First-principles data

double perovskite Sr2AlTaO6 (Fm-3m) by SevenNet-0+D3(BJ) (machine-learned potential) → lowest optical phonon at the zone centre (negative if imaginary) -33.99 cm⁻¹